| Formula | Space group | Functional | Theoretical electronic band gap E_g in the nonpolar reference state [eV] |
|---|---|---|---|
| Bi2TiO5 | Cmc21 | DFT-r2SCAN | 3.00 |